Computed values

| compound | symmetry | functional | result |
|---|---|---|---|
| ZrPdAl | P63/mmc | DFT (r2SCAN) | unit-cell volume (Z = 2) 105.9 Å³ |
| LaNi3B | Imma | r2SCAN+rVV10 | cell volume V 283.4 Å³; number of formula units Z 4 |
| ordered Hf0.5Ti0.5H2 | P4/mmm | DFT (LDA) | volume of the unit cell 45.51 Å³; number of atoms in the cell 6 |
| Rb2TeBr4I2 | I4/m | hybrid DFT (HSE06) | volume of the unit cell (18 atoms) 732.2 Å³; volume per atom 40.68 Å³ |
| Si3C2Sn | Cm | hybrid DFT (HSE06) | unit cell volume 187.5 Å³; number of atoms in the cell 12 |
| IrS2 | P-3m1 | optB86b-vdW | unit cell volume 51.72 Å³; number of formula units Z 1 |
| LaTe2 | Pnma | DFT (PBE) | unit cell volume (Z = 4) 389.4 Å³ |
| CdO | P6_3mc | DFT (r2SCAN) | cell volume 195.7 Å³; number of formula units Z 6 |
| MnFeGa | P3m1 | DFT (r2SCAN) | conventional cell volume (6 atoms) 79.44 Å³ |
| PdRuO4 | Cmmm | DFT (r2SCAN) | unit cell volume 127.7 Å³; number of atoms in the cell 12 |
| ZnHgC4N4Se3S | P1 | DFT (r2SCAN) | volume of the conventional unit cell 306.6 Å³; number of formula units Z 1 |
| CdHgZnTe3 | P3m1 | DFT (PBE) | unit-cell volume (Z = 2) 410.3 Å³ |
| TiWRu3Co2Ni | I212121 | DFT (r2SCAN) | unit cell volume 408.4 Å³; number of formula units Z 4 |
| Ba2HfTiRh2Sb4 | C222 | HISS+SOC | volume of the unit cell 527.2 Å³; number of formula units Z 2 |
| Fe3In3Sn4 | Im-3m | DFT (r2SCAN) | cell volume (Z = 4) 836.0 Å³ |
| Sr2PtAu3 | R-3m | MACE-MPA-0 (machine-learned potential) | unit cell volume (hexagonal axes) 404.4 Å³; number of atoms in the cell 18 |
| ZnCrF4 | P2/c | r2SCAN+U | unit cell volume 144.2 Å³; number of formula units Z 2; volume per atom 12.02 Å³ |
| CuCrO2 | C2/m | DFT (PBEsol) | cell volume (Z = 2) 83.75 Å³ |
| TiV2C2 | R-3m | r2SCAN+D3(BJ) | unit cell volume (hexagonal axes) 156.2 Å³; number of formula units Z 3 |
| ErNi9In2 | P4/mbm | DFT (PBE) | unit cell volume 324.7 Å³; number of formula units Z 2; volume per atom 13.53 Å³ |
| CsK2I3 | P-3m1 | DFT (r2SCAN) | conventional cell volume 294.2 Å³; number of formula units Z 1 |
| Ba2Pb | Pnma | DFT (r2SCAN) | conventional cell volume (Z = 4) 544.2 Å³ |
| ZrTiSi2 | Pmn2_1 | DFT (PBE) | unit cell volume 130.9 Å³; number of formula units Z 2 |
| TbTi4N6 | Cmcm | DFT (r2SCAN) | conventional cell volume (44 atoms) 463.3 Å³; volume per atom 10.53 Å³ |